DFT results

[r2SCAN+U] RbCr2HfO8 in C2/m: m(Cr) = 0.44 Bohr magnetons
[r²SCAN] RaLa2PdO5 in P4/mbm: average partial charge on radium by Bader partitioning = 1.58 e, average partial charge on lanthanum by Bader partitioning = 2.08 e, average partial charge on palladium by Bader partitioning = 0.72 e, average partial charge on oxygen by Bader partitioning = -1.29 e